Simulation summary

LaBaF₅ (space group P4/nmm, tetragonal); derived from G0W0@HSE06; widening of HSE06's gap by G0W0: 2.09 eV